{"formula": "tetragonal La₅InSe₄", "sg": "I4/m", "case": "(110)-oriented surface, 13.7 Å film", "xc": "HSE06", "theoretical band gap [eV]": 0.00}